First-principles data

r2SCAN run on NbO4V [I4_1md, No. 109] finished: lowest optical vibration at Γ = 69 cm⁻¹